Computed values

Hf$_5$C$_4$N in No. 71 was studied in DFT (r2SCAN), where its energy above hull (E$_{hull}$) equals 0.0 meV/atom, its cohesive energy per atom equals 8.01 eV atom⁻¹, its DOS at E$_F$ equals 0.14 per eV per atom, its band-structure Sommerfeld coefficient γ$_{band}$ equals 3.3 mJ/(mol K²), its crystallographic density D$_x$ equals 12.86 g cm⁻³ and its ΔH$_f$ (incl. SOC) equals -1.301 eV atom⁻¹.

Y2RuF2 in I4/mmm was studied in PBEsol+DMFT, where its γ equals 2.170 mJ/(mol K²).

Within DFT (r2SCAN), ZrTaW in No. 74 is found to have an energy above hull (E$_{hull}$) of 13 meV/atom, a cohesive energy per atom of 7.26 eV atom⁻¹, a DOS at E$_F$ of 1.14 per eV per atom, a band-structure Sommerfeld coefficient γ$_{band}$ of 8.07 mJ/(mol K²), a crystallographic density D$_x$ of 13.08 g cm⁻³ and a ΔH$_f$ (incl. SOC) of -0.056 eV atom⁻¹.

Within DFT (r2SCAN), MgIrPdAl in No. 216 is found to have an energy above hull (E$_{hull}$) of 87 meV/atom, a cohesive energy per atom of 4.92 eV atom⁻¹, a DOS at E$_F$ of 0.33 per eV per atom, a band-structure Sommerfeld coefficient γ$_{band}$ of 3.12 mJ/(mol K²), a crystallographic density D$_x$ of 10.18 g cm⁻³ and a ΔH$_f$ (incl. SOC) of -0.773 eV atom⁻¹.

Within DFT (r2SCAN), U$_2$Co$_3$Ge in No. 194 is found to have a phonon entropy at 50 K of 21.6 J/(mol K), a phonon entropy at 100 K of 70.2 J/(mol K), a phonon entropy at 200 K of 151.2 J/(mol K), a phonon entropy at 298 K of 205.8 J/(mol K), a phonon entropy at 600 K of 307.2 J/(mol K) and a phonon entropy at 1000 K of 382.8 J/(mol K).

Within r²SCAN+rVV10, Sr$_2$Ca$_3$Sb$_4$ in No. 14 is found to have a molar heat capacity at constant volume at 50 K of 102.6 J/(mol K), a molar heat capacity at constant volume at 100 K of 174.6 J/(mol K), a molar heat capacity at constant volume at 200 K of 209.7 J/(mol K), a molar heat capacity at constant volume at 298 K of 217.8 J/(mol K), a molar heat capacity at constant volume at 600 K of 222.3 J/(mol K) and a molar heat capacity at constant volume at 1000 K of 224.1 J/(mol K).

Within DFT (r2SCAN), Fe$_3$Ni$_{13}$ in No. 187 is found to have an energy above hull (E$_{hull}$) of 20 meV/atom, a cohesive energy per atom of 4.73 eV atom⁻¹, a DOS at E$_F$ of 0.74 per eV per atom, a band-structure Sommerfeld coefficient γ$_{band}$ of 28.0 mJ/(mol K²) and a crystallographic density D$_x$ of 8.97 g cm⁻³.

Gd$_2$Ru$_3$Ge$_5$ in No. 72 was studied in DFT (r2SCAN), where its energy above hull (E$_{hull}$) equals 0.0 meV/atom, its cohesive energy per atom equals 5.29 eV atom⁻¹, its DOS at E$_F$ equals 0.14 per eV per atom, its band-structure Sommerfeld coefficient γ$_{band}$ equals 3.2 mJ/(mol K²) and its crystallographic density D$_x$ equals 9.20 g cm⁻³.

Within DFT-PBEsol, AlPS$_2$Se$_2$ in No. 1 is found to have a lowest q = 0 optical phonon frequency ν$_{opt}$ (minus sign if imaginary) of 69.69 cm⁻¹, an ε$_∞$ (isotropic average) of 6.333, an α$_V$/3 (300 K) of 12.77 ppm/°C, a Grüneisen γ(300 K) of 0.547, a heat capacity C$_p$ at 300 K of 131.04 J/(mol K) and an entropy S at T = 298.15 K of 178.86 J/(mol K).

YNi2In in R-3m was studied in PBEsol+DMFT, where its γ equals 7.104 mJ/(mol K²).

Ba$_2$SnO$_3$ in No. 14 was studied in PET-MAD, harmonic, on a structure that the potential relaxed and DFT didn't, where its edge ratio ν$_{high}$/ν$_{low}$ of the lowest-lying vibrational band gap predicted by an ML potential (1 for a gapless spectrum) equals 1.15, its ZPE (MLIP) equals 39.7 meV/atom and its vibrational entropy at 298 K by a learned potential equals 194.4 J/(mol K).

Within r²SCAN+U, YAg$_3$Ni$_4$O$_{12}$ in No. 204 is found to have an energy above hull (E$_{hull}$) of 0.0 meV/atom, a DOS at E$_F$ of 0.15 per eV per atom, a band-structure Sommerfeld coefficient γ$_{band}$ of 7.0 mJ/(mol K²) and a crystallographic density D$_x$ of 6.96 g cm⁻³.

Within r²SCAN+rVV10, AgRh$_2$F$_{12}$ in No. 2 is found to have a phonon entropy at 50 K of 51 J/(mol K), a phonon entropy at 100 K of 132 J/(mol K), a phonon entropy at 200 K of 278 J/(mol K), a phonon entropy at 298 K of 390 J/(mol K), a phonon entropy at 600 K of 622 J/(mol K) and a phonon entropy at 1000 K of 807 J/(mol K).

Within r²SCAN, harmonic, at constant volume, ordered MgSe$_{0.5}$S$_{0.5}$ in No. 33 is found to have a constant-volume heat capacity at 298 K (r2SCAN, harmonic approximation) of 44.8 J/(mol K).

Mn4Fe2GeSi in P-4m2 was studied in DFT (r2SCAN), where its energy above hull (E$_{hull}$) equals 45 meV/atom, its cohesive energy per atom equals 4.01 eV atom⁻¹, its DOS at E$_F$ equals 0.41 per eV per atom, its band-structure Sommerfeld coefficient γ$_{band}$ equals 7.68 mJ/(mol K²) and its crystallographic density D$_x$ equals 7.24 g cm⁻³.

Within DFT (r2SCAN), Y$_2$Au$_3$Al$_4$Si$_2$ in No. 65 is found to have an energy above hull (E$_{hull}$) of 0.0 meV/atom, a cohesive energy per atom of 4.56 eV atom⁻¹, a DOS at E$_F$ of 0.29 per eV per atom, a band-structure Sommerfeld coefficient γ$_{band}$ of 7.6 mJ/(mol K²), a crystallographic density D$_x$ of 7.41 g cm⁻³ and a ΔH$_f$ (incl. SOC) of -0.762 eV atom⁻¹.

Within r²SCAN+rVV10, RbPrTe$_4$ in No. 125 is found to have a molar heat capacity at constant volume at 50 K of 88.2 J/(mol K), a molar heat capacity at constant volume at 100 K of 127.2 J/(mol K), a molar heat capacity at constant volume at 200 K of 143.4 J/(mol K), a molar heat capacity at constant volume at 298 K of 147.0 J/(mol K), a molar heat capacity at constant volume at 600 K of 148.8 J/(mol K) and a molar heat capacity at constant volume at 1000 K of 149.4 J/(mol K).

Within DFT (r2SCAN), Rh$_2$Si in No. 225 is found to have an energy above hull (E$_{hull}$) of 0.0 meV/atom, a cohesive energy per atom of 5.93 eV atom⁻¹, a DOS at E$_F$ of 0.58 per eV per atom, a band-structure Sommerfeld coefficient γ$_{band}$ of 4.11 mJ/(mol K²) and a crystallographic density D$_x$ of 8.98 g cm⁻³. In the lab, Rh2Si (PbCl2 type, Pnma) shows a density of 9.899 g/cm³ (X-ray density).

Within DFT (r2SCAN), ZrNiCuSi$_2$ in No. 119 is found to have an energy above hull (E$_{hull}$) of 0.0 meV/atom, a cohesive energy per atom of 5.41 eV atom⁻¹, a DOS at E$_F$ of 0.25 per eV per atom, a band-structure Sommerfeld coefficient γ$_{band}$ of 3.00 mJ/(mol K²) and a crystallographic density D$_x$ of 6.46 g cm⁻³.

Cs$_2$Hg$_2$SnI$_4$ in No. 139 was studied in r²SCAN+rVV10, where its energy above hull (E$_{hull}$) equals 31 meV/atom, its cohesive energy per atom equals 2.33 eV atom⁻¹, its DOS at E$_F$ equals 0.019 per eV per atom, its band-structure Sommerfeld coefficient γ$_{band}$ equals 0.36 mJ/(mol K²), its crystallographic density D$_x$ equals 5.89 g cm⁻³ and its ΔH$_f$ (incl. SOC) equals -0.942 eV atom⁻¹.

Cs$_2$PdF$_6$ in No. 225 was studied in DFT (r2SCAN), where its phonon entropy at 50 K equals 55.8 J/(mol K), its phonon entropy at 100 K equals 123.3 J/(mol K), its phonon entropy at 200 K equals 225.0 J/(mol K), its phonon entropy at 298 K equals 297.9 J/(mol K), its phonon entropy at 600 K equals 441.9 J/(mol K) and its phonon entropy at 1000 K equals 553.5 J/(mol K).

Within r²SCAN+rVV10, W3MoTe2Se6 in P-6m2 is found to have a molar heat capacity at constant volume at 50 K of 73 J/(mol K), a molar heat capacity at constant volume at 100 K of 176 J/(mol K), a molar heat capacity at constant volume at 200 K of 257 J/(mol K), a molar heat capacity at constant volume at 298 K of 278 J/(mol K), a molar heat capacity at constant volume at 600 K of 294 J/(mol K) and a molar heat capacity at constant volume at 1000 K of 298 J/(mol K).

Ni$_7$Ge in No. 225 (ε$_{biax}$ = +2.4% in the (001) plane) was studied in PBEsol+DMFT, where its γ equals 83.20 mJ/(mol K²).

Within DFT (r2SCAN), La$_2$GeN in No. 63 is found to have an energy above hull (E$_{hull}$) of 101 meV/atom, a cohesive energy per atom of 5.27 eV atom⁻¹, a DOS at E$_F$ of 0.50 per eV per atom, a band-structure Sommerfeld coefficient γ$_{band}$ of 4.72 mJ/(mol K²) and a crystallographic density D$_x$ of 6.62 g cm⁻³.

WCo$_3$ in No. 59 was studied in DFT (r2SCAN), where its energy above hull (E$_{hull}$) equals 105 meV/atom, its cohesive energy per atom equals 5.43 eV atom⁻¹, its DOS at E$_F$ equals 0.68 per eV per atom, its band-structure Sommerfeld coefficient γ$_{band}$ equals 6.36 mJ/(mol K²), its crystallographic density D$_x$ equals 12.9 g cm⁻³ and its ΔH$_f$ (incl. SOC) equals 0.111 eV atom⁻¹.

Rb2Ni2USe4 in P-1 was studied in r²SCAN+rVV10, where its energy above hull (E$_{hull}$) equals 30 meV/atom, its cohesive energy per atom equals 4.25 eV atom⁻¹, its DOS at E$_F$ equals 0.27 per eV per atom, its band-structure Sommerfeld coefficient γ$_{band}$ equals 5.67 mJ/(mol K²), its crystallographic density D$_x$ equals 6.14 g cm⁻³ and its ΔH$_f$ (incl. SOC) equals -1.105 eV atom⁻¹.

Within r²SCAN+rVV10, harmonic, Sc$_2$PtSn in No. 11 is found to have a ratio of the frequencies just above and just below the lowest phonon gap in r2SCAN (1 for a gapless spectrum) of 1, a zero-point energy E$_{ZP}$ from r2SCAN phonons of 28.4 meV/atom and a vibrational entropy S$_{vib}$ at 298 K (r2SCAN) of 144.4 J/(mol K).

ZnAl in No. 129 was studied in DFT (r2SCAN), where its energy above hull (E$_{hull}$) equals 22 meV/atom, its cohesive energy per atom equals 2.51 eV atom⁻¹, its DOS at E$_F$ equals 0.27 per eV per atom, its band-structure Sommerfeld coefficient γ$_{band}$ equals 1.30 mJ/(mol K²) and its crystallographic density D$_x$ equals 5.06 g cm⁻³.

Within DFT (r2SCAN), chromium titanium aluminum carbide (TiCr2AlC2) in No. 194 is found to have an energy above hull (E$_{hull}$) of 0.0 meV/atom, a cohesive energy per atom of 5.51 eV atom⁻¹, a DOS at E$_F$ of 0.37 per eV per atom, a band-structure Sommerfeld coefficient γ$_{band}$ of 5.22 mJ/(mol K²) and a crystallographic density D$_x$ of 5.04 g cm⁻³. Experiment gives it a density of 5.04 g/cm³ (ceramic).

potassium lead hexanitronickelate(II) (K2PbNi(NO2)6) in No. 202 was studied in r²SCAN+U, where its molar heat capacity at constant volume at 50 K equals 132 J/(mol K), its molar heat capacity at constant volume at 100 K equals 246 J/(mol K), its molar heat capacity at constant volume at 200 K equals 343 J/(mol K), its molar heat capacity at constant volume at 298 K equals 389 J/(mol K), its molar heat capacity at constant volume at 600 K equals 471 J/(mol K) and its molar heat capacity at constant volume at 1000 K equals 513 J/(mol K).

Within r²SCAN+rVV10, Al$_{0.62}$Hf$_{0.38}$O$_{1.25}$N$_{0.29}$ glass (remark: a learned potential made the glass) is found to have a vibrational entropy at 300 K of 1.94 k_B per atom and a zero-point vibrational energy (ZPVE) of 81.7 meV/atom.

Within DFT (r2SCAN), CaRhPtGe$_2$ in No. 119 is found to have an energy above hull (E$_{hull}$) of 36 meV/atom, a cohesive energy per atom of 5.01 eV atom⁻¹, a DOS at E$_F$ of 0.51 per eV per atom, a band-structure Sommerfeld coefficient γ$_{band}$ of 5.95 mJ/(mol K²), a crystallographic density D$_x$ of 8.86 g cm⁻³ and a ΔH$_f$ (incl. SOC) of -0.811 eV atom⁻¹.